Computed values

CsSmSiS4 in P212121, Cs vacancy, in the growth that favours it most / r2SCAN+rVV10 with HSE06 band edges (remark: further charges may be stable) / formation energy with Fermi level in mid gap: 0.01 eV
tetragonal Mn4CaC4 in I4/m / r2SCAN / density: 5.33 g/cm³ / energy above competing phases: 118 meV/atom / cohesive energy: 5.06 eV/atom / states at Fermi level: 0.34 per eV per atom